First-principles data

tetragonal CeNi<sub>2</sub>B<sub>2</sub>C (cerium nickel borocarbide) (I4/mmm, no. 139); r²SCAN; shear elastic modulus 68.5 GPa; Young modulus 182 GPa; Poisson's ratio ν 0.33; calculated density 7.25 g/cm³; bulk modulus −V(∂P/∂V) 181 GPa; universal anisotropy factor A<sub>U</sub> 0.78
cubic HfMoTc<sub>2</sub> (Fm-3m, no. 225); r²SCAN; shear elastic modulus 114 GPa; Young modulus 296 GPa
alpha-BaAl<sub>2</sub>Ge<sub>2</sub>; r²SCAN; shear elastic modulus 38.7 GPa; Young modulus 95.0 GPa; Poisson's ratio ν 0.23; calculated density 4.64 g/cm³; bulk modulus −V(∂P/∂V) 57.8 GPa; universal anisotropy factor A<sub>U</sub> 0.13
orthorhombic ZnScCrS<sub>4</sub> (Imma, no. 74); r²SCAN; shear elastic modulus 39.6 GPa; Young modulus 103 GPa; Poisson's ratio ν 0.30; calculated density 3.58 g/cm³; bulk modulus −V(∂P/∂V) 86.5 GPa; universal anisotropy factor A<sub>U</sub> 0.26
tetragonal Rb<sub>2</sub>BaP<sub>4</sub>O<sub>12</sub> (I-4, no. 82); r²SCAN; shear elastic modulus 18.8 GPa; Young modulus 44.5 GPa; Poisson's ratio ν 0.18; calculated density 3.26 g/cm³; bulk modulus −V(∂P/∂V) 23.1 GPa; universal anisotropy factor A<sub>U</sub> 0.12
triclinic Cs<sub>2</sub>Li<sub>2</sub>GeO<sub>4</sub> (P-1, no. 2); r²SCAN; shear elastic modulus 20.2 GPa; Young modulus 51.7 GPa; Poisson's ratio ν 0.28; calculated density 4.59 g/cm³; bulk modulus −V(∂P/∂V) 36.2 GPa; universal anisotropy factor A<sub>U</sub> 1.5
C8H8N2O3 (P-1); r2SCAN+rVV10; shear elastic modulus 6.9 GPa; Young modulus 18.2 GPa; Poisson's ratio ν 0.32; calculated density 1.57 g/cm³; bulk modulus −V(∂P/∂V) 13.4 GPa; universal anisotropy factor A<sub>U</sub> 6.6
hexagonal YPt<sub>4</sub>Ga<sub>6</sub> (P-6m2, no. 187); r²SCAN; shear elastic modulus 35.9 GPa; Young modulus 99.7 GPa; Poisson's ratio ν 0.39; calculated density 11.5 g/cm³; bulk modulus −V(∂P/∂V) 147 GPa; universal anisotropy factor A<sub>U</sub> 0.47
orthorhombic Ba<sub>4</sub>MgSi<sub>2</sub>N<sub>6</sub> (Fddd, no. 70); r²SCAN; shear elastic modulus 31 GPa; Young modulus 83 GPa
PrRu4P12 (Im-3); r²SCAN; shear elastic modulus 111 GPa; Young modulus 275 GPa; Poisson's ratio ν 0.24; calculated density 5.77 g/cm³; bulk modulus −V(∂P/∂V) 174 GPa; universal anisotropy factor A<sub>U</sub> 0.00; vs measured: bulk modulus = 207 GPa (filled skutterudite)
orthorhombic ZrPdSi (Pnma, no. 62); r²SCAN; shear elastic modulus 97.8 GPa; Young modulus 247 GPa; Poisson's ratio ν 0.26; calculated density 7.61 g/cm³; bulk modulus −V(∂P/∂V) 172 GPa; universal anisotropy factor A<sub>U</sub> 0.17
tetragonal ZnIn<sub>4</sub>Bi<sub>2</sub> (I4/mmm, no. 139); r²SCAN; shear elastic modulus 12 GPa; Young modulus 31 GPa
rhombohedral Bi<sub>2</sub>InTe<sub>4</sub> (R-3m, no. 166); r2SCAN+rVV10; shear elastic modulus 14 GPa; Young modulus 37 GPa
tetragonal TaW<sub>4</sub>Ir<sub>5</sub> (P4/mmm, no. 123); r²SCAN; shear elastic modulus 189 GPa; Young modulus 481 GPa; Poisson's ratio ν 0.27; calculated density 20.7 g/cm³; bulk modulus −V(∂P/∂V) 346 GPa; universal anisotropy factor A<sub>U</sub> 0.72
Li4Pb3Ni3Nb2O16 (P1); r2SCAN+U; shear elastic modulus 49 GPa; Young modulus 126 GPa
Yb2Au (Pnma); r²SCAN; shear elastic modulus 16.1 GPa; Young modulus 43.5 GPa; Poisson's ratio ν 0.35; calculated density 11.3 g/cm³; bulk modulus −V(∂P/∂V) 49.1 GPa; universal anisotropy factor A<sub>U</sub> 0.98